DFT results

Formula	Symmetry	System	Theory	Width of the defect's emission band at half its height, at 300 K [eV]	Defect's Huang-Rhys factor
Li8 Nb7 O24 Ta1	R3, #146	zirconium-on-tantalum substitution	the study of a defect (r2SCAN, along one configuration coordinate)	0.72	23.0